{"compound": "CaLuRh2", "space_group": "No. 65", "method": "r2SCAN", "N(E) within ~0.4 eV of E_F [states/eV per atom]": 0.347, "ω_max(Γ) of the simulation cell [cm-1]": 234.0}
{"compound": "VRuNiPt", "space_group": "No. 47", "method": "rSCAN", "N(E) within ~0.4 eV of E_F [states/eV per atom]": 0.934}
{"compound": "In6NSb2PAs2", "space_group": "No. 8", "method": "HSE06", "N(E) within ~0.4 eV of E_F [states/eV per atom]": 0.082}
{"compound": "Mn2Co4SiGe", "space_group": "P4/nmm", "system": "2 + 2 superlattice", "method": "r2SCAN", "N(E) within ~0.4 eV of E_F [states/eV per atom]": 0.331, "spin polarisation of the electronic states near the Fermi level [%]": 73.39, "highest spin magnetic moment among all atomic sites [Bohr magnetons]": 3.268, "orbital moment m_orb of the most strongly magnetic element [Bohr magnetons]": 0.011}
{"compound": "Sr2Cu3O5", "space_group": "No. 65", "method": "MS-PBEl", "N(E) within ~0.4 eV of E_F [states/eV per atom]": 0.256}
{"compound": "Ti3N2O", "space_group": "No. 12", "method": "PBEsol", "N(E) within ~0.4 eV of E_F [states/eV per atom]": 0.433, "Hill shear modulus [GPa]": 156.7, "Hill-averaged Young's modulus [GPa]": 393.6, "VRH Poisson's ratio": 0.256, "polycrystalline longitudinal sound velocity [km s⁻¹]": 9.308, "transverse sound velocity v_t of the polycrystalline aggregate [km s⁻¹]": 5.330}
{"compound": "InGaPSb", "space_group": "No. 156", "method": "rSCAN", "N(E) within ~0.4 eV of E_F [states/eV per atom]": 0.135}
{"compound": "TiV2Sn", "space_group": "No. 131", "system": "neutral missing titanium atom (Va_Ti), cell size N_atoms = 32", "method": "r2SCAN+D3(BJ)+SOC", "N(E) within ~0.4 eV of E_F [states/eV per atom]": 1.196}